Crystal  Space group  Theory  Result
Sr₃YRhO₆  R3̄c, no. 167  DFT-r2SCAN  elastic constant (C11) 187 GPa; elastic constant (C12) 76.3 GPa; elastic constant (C13) 69.8 GPa; elastic constant (C33) 268 GPa; elastic constant (C44) 69.3 GPa; elastic constant (C14) 10.9 GPa
TiFeRh₄Zn₂  P4/mmm, no. 123  DFT-r2SCAN  elastic constant (C11) 349 GPa; elastic constant (C12) 124 GPa; elastic constant (C13) 161 GPa; elastic constant (C33) 308 GPa; elastic constant (C44) 114 GPa; elastic constant (C66) 71.9 GPa
C₄H₁₄Al₂N₂O₁₀P₂  P2₁/c, no. 14  r2SCAN+rVV10  elastic constant (C11) 46.6 GPa; elastic constant (C12) 32.0 GPa; elastic constant (C13) 20.4 GPa; elastic constant (C22) 104 GPa; elastic constant (C23) 27.6 GPa; elastic constant (C33) 91.1 GPa
Na₄SnO₃  Cc, no. 9  DFT-r2SCAN  elastic constant (C11) 77.8 GPa; elastic constant (C12) 25.1 GPa; elastic constant (C13) 24.8 GPa; elastic constant (C22) 51.5 GPa; elastic constant (C23) 26.0 GPa; elastic constant (C33) 83.2 GPa